DFT results

We ran r²SCAN+U on strontium calcium copper oxide (Sr2CaCu3O6) [P4/mmm, #123] and found that its field gradient Vzz (Sr) is 4.90 ×10²¹ V/m², its field gradient's asymmetry (Sr) is 0.00, its quadrupole coupling size (Sr) is 36.1 MHz, its highest NQR line (Sr) is 6.02 MHz, its field gradient Vzz (Ca) is -2.07 ×10²¹ V/m² and its field gradient's asymmetry (Ca) is 0.00.
We ran HSE03 on intermetallic Mo2Al [P-3m1, #164] and found that its calculated band gap is 0.00 eV.
When calcium lanthanum tantalum nitride (Ca2LaTaN4) [Pmn2_1, #31] (at a temperature of 600 K) is calculated with r²SCAN, the lattice thermal conductivity (a) is 4.9 W/(m K), the lattice thermal conductivity (b) is 3.2 W/(m K) and the lattice thermal conductivity (c) is 5.5 W/(m K).
When Zr5Ge3P [P6_3/mcm, #193] is calculated with r²SCAN (remark: metallic, and in good metals electrons carry most of the heat), the bulk over shear modulus is 1.50, the longitudinal sound speed is 6.01 km/s, the transverse sound speed is 3.57 km/s, the mean sound speed is 3.96 km/s, the Debye temperature is 443 K and the minimum lattice thermal conductivity is 1.0 W/(m K).
We ran r²SCAN on cesium potassium copper oxide (CsK2CuO2) [Pnnm, #58] and found that its nearest neighbours (Cu–O) is 1.79 Å, its nearest neighbours (K–O) is 2.57 Å and its nearest neighbours (Cs–O) is 3.20 Å.
When intermetallic Be2Hf [P6/mmm, #191] (ε_[11-20] = +2.25%, uniaxial) is calculated with PET-MAD-S 1.6 (machine-learned potential), the lowest optical phonon at the zone centre (negative if imaginary) is 379.1 cm⁻¹.
When intermetallic La3Pt4Zn4 [Immm, #71] is calculated with r²SCAN, the energy of formation is -0.97 eV/atom.
We ran r²SCAN on CaZn2TeO6 [R3, #146] and found that its static permittivity is 15.6.
We ran WC on sodium cadmium gallium oxide (NaCd2GaO4) [I-42m, #121] (remark: doubtful: it relaxed to a cell whose proportions differ from the given one's by over 8%) and found that its energy of formation is -1.49 eV/atom.
When K2YBiS4 [P2/m] is calculated with r²SCAN, the static permittivity is 20.9.
When intermetallic YScMg2Ag4 [R-3m, #166] is calculated with r²SCAN, the permittivity at 633 nm (ε1) is -5.2 and the permittivity at 633 nm (ε2) is 7.0.
When Na2Ag2ThSe4 [C2/m] is calculated with r²SCAN+rVV10, the nearest neighbours (Ag–Se) is 2.64 Å, the nearest neighbours (Th–Se) is 2.93 Å and the nearest neighbours (Na–Se) is 2.98 Å.
When CuSn(NH3)2(OH)6 [P-1, #2] is calculated with r²SCAN+U+rVV10, the nearest neighbours (H–O) is 0.98 Å, the nearest neighbours (N–H) is 1.02 Å, the nearest neighbours (N–Cu) is 1.99 Å and the nearest neighbours (Sn–O) is 2.05 Å.
When p-type carriers in Na2MgSi5O12 [P2/c, #13] is calculated with r²SCAN + spin-orbit coupling (remark: The holes are so heavy that they may hop rather than move in bands, which the calculation assumes), the Seebeck coefficient at 900 K (doping 1e+18 per cm³) is 861 μV/K, the Seebeck coefficient at 900 K (doping 1e+19 per cm³) is 663 μV/K, the Seebeck coefficient at 900 K (doping 1e+20 per cm³) is 465 μV/K and the Seebeck coefficient at 900 K (doping 1e+21 per cm³) is 266 μV/K.
When Ti4N4At3Br [Fmm2, #42] is calculated with r²SCAN+D3(BJ), the lowest optical phonon at the zone centre (negative if imaginary) is 42.39 cm⁻¹.
When intermetallic Ti2WIn [P4/mmm, #123] is calculated with r²SCAN, the calculated band gap is 0.00 eV.